DFT results

Compound; Space group; Functional; Remark; Result
chalcopyrite AgAlTe2; -; r2SCAN-L; -; "volume of the conventional unit cell 494.1 Å³; number of atoms in the cell 16"
ZrAgAl; P-6m2, no. 187; SevenNet-0 (machine-learned potential); doubtful: it relaxed to a cell whose proportions differ from the given one's by over 8%; "volume of the conventional unit cell (Z = 1) 57.09 Å³; volume per atom 19.03 Å³"